trigonal TiN2O6F2 (P-3m1) / rev-vdW-DF2 / volume of the unit cell (11 atoms) 120.2 Å³
triclinic AlPSSe3 (P1) / PBEsol+D3 / volume of the unit cell (Z = 1) 142.7 Å³
zinc-blende cadmium selenide (F-43m) / DFT (r2SCAN) / volume of the unit cell (8 atoms) 231.3 Å³
LiZrNO (P-6m2) / PET-MAD-S 1.6 (machine-learned potential) / volume of the unit cell (Z = 1) 48.84 Å³ / volume per atom 12.21 Å³
monoclinic HfNb2MoB4 (C2/m) / DFT (r2SCAN) / volume of the unit cell 196.4 Å³ / number of formula units Z 2
tetragonal Zn2HfO(PO4)2 (I4cm) / DFT (r2SCAN) / volume of the unit cell 733.0 Å³ / number of atoms in the cell 56
BaAs2 (P21/m) / DFT-PBEsol / volume of the unit cell (Z = 2) 166.2 Å³
CrRuAs (Pnma) / DFT-PBE / volume of the unit cell (Z = 4) 176.8 Å³ / volume per atom 14.73 Å³